Calculated properties

Within r²SCAN+U, Li2FeV(PO4)2F2 (P-1) is found to have a CBM effective mass of 44.00 m_e.
Within r2SCAN, Li4CuH5 (R-3m) is found to have a CBM effective mass of 0.23 m_e.
trigonal KCaMoF$_6$ (P$\bar{3}$1c) was studied in r²SCAN+U, where its CBM effective mass equals 0.62 m_e.
trigonal ZnTiN$_2$ (zinc titanium nitride) (P3m1) was studied in GLLB-SC, where its CBM effective mass equals 1.96 m_e.
C4H4Cl2 (P-1) (at 1.5 GPa) was studied in rSCAN, where its CBM effective mass equals 1.09 m_e.
Within PBEsol, orthorhombic Ga$_6$AlPSb$_6$ (Imm2) (-3% equibiaxial strain in (001)) (remark: doubtful: the gap is so narrow that the bands may be inverted) is found to have a CBM effective mass of 0.04 m_e.
TiSi3C4 (R3m) was studied in PBEsol, where its CBM effective mass equals 0.87 m_e.
Within r2SCAN, orthorhombic Ba$_2$CrHO$_3$ (Immm) is found to have a CBM effective mass of 0.66 m_e.